Simulation summary

[r2SCAN+U] Ba3La2Cr2Ti3O15 [Cmmm]: formation energy = -3.31 eV per atom
[r²SCAN] ZrTaMn2Ni4Sb4 [I-4]: formation energy = -0.43 eV per atom
[r2SCAN+rVV10] MoTlOCl4 [C2]: lowest optical phonon at the zone centre (negative if imaginary) = 35.03 cm⁻¹
[r2SCAN+U] hafnium titanium oxide (HfTi3O5) [Cm]: calculated band gap = 0.15 eV
[r²SCAN] iron gallium germanide (Fe5GaGe2) [I4/mmm]: bulk modulus = 134 GPa
[PBEsol+DMFT at 600 K with a fixed double counting, paramagnetic] intermetallic FeAg [P4/mmm], double counting: fixed, bands: pbesol, kelvin: 600: paramagnet's gap by DMFT = 0.0 eV, paramagnet's largest lasting local moment along one axis by DMFT = 2.67 μB, largest instantaneous local moment along one axis by DMFT = 2.81 μB
[r2SCAN+DMFT at 600 K with a fixed double counting, paramagnetic] intermetallic HfMn6Sn6 [P6/mmm], double counting: fixed, kelvin: 600: paramagnet's gap by DMFT = 0.0 eV, paramagnet's largest lasting local moment along one axis by DMFT = 2.80 μB, largest instantaneous local moment along one axis by DMFT = 3.18 μB
[HSE] BiO2 [C2/c], (110) surface, ending in half a plane of Bi over O, from the bulk band edges: surface ionization energy = 6.29 eV
[GGA-PBEsol] indium aluminum selenide (InAlSe2) [I-42d], at a pressure of 1 GPa: hole mass (harmonic mean over directions) = 0.414 m_e
[r2SCAN+SOC] BaSi4O9 [P321], electron carriers: highest power factor over relaxation time (300 K) = 4.2 ×10¹⁰ W/(m K² s), highest power factor over relaxation time (600 K) = 14 ×10¹⁰ W/(m K² s), highest power factor over relaxation time (900 K) = 25 ×10¹⁰ W/(m K² s)
[r2SCAN0] CsCl-type CsI [Pm-3m], at 1 GPa: calculated band gap = 6.05 eV; vs experiment: CsI (B2 (CsCl-type), Pm-3m) at ambient pressure: band gap = 6.3 eV
[PBEsol+DMFT] manganese zinc carbide (Mn3ZnC) [Pm-3m], biaxial ε∥ = -2.4%, (110) plane: largest lasting moment of a d shell in the paramagnet = 2.514 μB, largest instantaneous moment of a d shell = 2.972 μB
[r2SCAN+SOC] magnesium cadmium telluride (MgCdTe2) [P3m1]: undoped Seebeck coefficient (900 K) = -627 μV/K
[r²SCAN] zirconium molybdenum antimonide (Zr6MoSb2) [P-62m]: mean interband ε2 from 800 to 2500 nm = 48
[r²SCAN] magnesium iridium silicide (Mg2Ir2Si) [P4/mbm]: mean Bader charge (Mg) = 1.60 e, mean Bader charge (Ir) = -2.26 e, mean Bader charge (Si) = 1.32 e
[HSE] cesium thulium sulfide (CsTmS2) [R-3m], Cs(Tm) (remark: further charges may be stable; 4f levels left out): transition level above valence band (-1/-2) = 0.80 eV, transition level below conduction band (-1/-2) = 2.20 eV